{"compound": "SnMoTi2", "space_group": "P4/mmm", "system": "(100) slab, terminated by MoSn over 2 Ti", "method": "DFT (r2SCAN)", "work function Φ [eV]": 4.2}